DFT results

SCAN run on CuAu-ordered AlGaAs2 (P-4m2) finished: energy of mixing from GaAs and AlAs in the F-43m structure = 3.432 meV/atom